DFT results

crystal & space group & functional & remark & result \\
\hline
BaLa2Sc2O7 & P42/mnm & r2SCAN & - & volume of the conventional unit cell (Z = 4) 700.8 Å³ \\
tetragonal GaO4P & I-4 & PBE & - & cell volume V (12 atoms) 187.2 Å³ \\
PtNiCu2 & P4/mmm & PET-OMat-S (machine-learned potential) & - & cell volume 50.25 Å³; number of formula units Z 1 \\
LaPdZn6 & P4/mmm & r2SCAN & - & unit cell volume (Z = 1) 147.3 Å³; volume per atom 18.41 Å³ \\
MgAg2In & Fm-3m & PBEsol & - & unit cell volume 292.6 Å³; number of atoms in the cell 16 \\
KHF2 & R-3m & r2SCAN & - & volume of the conventional unit cell (hexagonal axes, 12 atoms) 204.1 Å³ \\
MgCd2S3 & P3m1 & PBEsol & - & volume of the unit cell 144.2 Å³; number of atoms in the cell 6; volume per atom 24.03 Å³ \\
monoclinic Ga3MoO6 & Cm & r2SCAN+U & - & volume of the conventional unit cell (Z = 2) 225.0 Å³ \\
monoclinic Bi7MoN8O32 & Cm & r2SCAN+rVV10 & - & unit cell volume 1212 Å³; number of atoms in the cell 96; volume per atom 12.63 Å³ \\
HfZr & P-6m2 & r2SCAN+rVV10 & - & unit cell volume (2 atoms) 45.34 Å³ \\
monoclinic MgO6V2 & C2/m & PET-MAD-S 1.6+D3(BJ) (machine-learned potential) & - & unit cell volume (18 atoms) 227.2 Å³; volume per atom 12.62 Å³ \\
tetragonal MoRh5Zn4 & P4/mmm & r2SCAN & - & volume of the conventional unit cell (Z = 1) 135.3 Å³ \\
trigonal AlGeTe3 & P-31m & rVV10 & - & unit-cell volume 308.1 Å³; number of atoms in the cell 10 \\
trigonal AlAsIn2N2 & P3m1 & PBEsol & - & unit-cell volume (Z = 1) 102.1 Å³ \\
Tl2HgGeTe4 & I-42m & PBEsol & - & volume of the unit cell 483.1 Å³; number of atoms in the cell 16 \\
tetragonal CuGa2Rh & I-4m2 & HSE06 & - & unit cell volume (8 atoms) 108.5 Å³ \\
1T-PdTe2 & - & r2SCAN+rVV10 & - & cell volume 73.38 Å³; number of atoms in the cell 3; volume per atom 24.46 Å³ \\
orthorhombic Cd3HgS4 & Amm2 & r2SCAN & doubtful & unit cell volume (16 atoms) 430.8 Å³ \\
Mg2Zn3SSe4 & R3m & r2SCAN & - & cell volume V (hexagonal axes, 30 atoms) 701.6 Å³ \\
tetragonal AgAl2Cu5 & P4/mmm & PBEsol & - & unit cell volume (8 atoms) 101.7 Å³ \\
trigonal CHg3NSc3 & P3m1 & r2SCAN+rVV10 & - & cell volume 137.5 Å³; number of atoms in the cell 8 \\
rhombohedral B3GdO6 & R-3c & r2SCAN & - & volume of the unit cell (hexagonal axes, Z = 6) 772.8 Å³ \\
cubic Cr4NbTi & F-43m & r2SCAN & - & unit cell volume (24 atoms) 323.8 Å³ \\
Eu3P3N7 & P2/c & r2SCAN & - & volume of the unit cell 344.0 Å³; number of formula units Z 2 \\